According to LDA, monoclinic BaAcScZrO₆ (space group C2/m, no. 12) has a net moment of 0.00 μB/formula unit. According to r2SCAN, tetragonal TiWPb (space group P4/nmm, no. 129) has a magnetic moment per formula unit of 0.00 μB.